First-principles data

[r2SCAN+rVV10] C12H36GaI3O6S6 (space group R-3, rhombohedral): E_hull = 117 meV atom⁻¹, cohesive energy per atom = 3.77 eV/atom, ρ_calc = 2.08 g/cm³, energy of formation including the spin-orbit interaction = -0.341 eV/atom
[DFT (r2SCAN)] Ti2AgN (space group Pmmn, orthorhombic): interband part of Im ε(ω) at a photon energy of 3 eV = 13, interband part of Im ε(ω) at a photon energy of 5 eV = 7.9
[MN12-SX] PdSi3P4 (space group I-42m, tetragonal): computed largest energy gap near the Fermi level = 0.974 eV, computed E_gap (HOMO-LUMO) = 0.974 eV
[r2SCAN+rVV10] RaPbF4 (space group P4/nmm, tetragonal): E_hull = 6 meV atom⁻¹, cohesive energy per atom = 4.73 eV/atom, ρ_calc = 7.96 g/cm³, energy of formation including the spin-orbit interaction = -3.289 eV/atom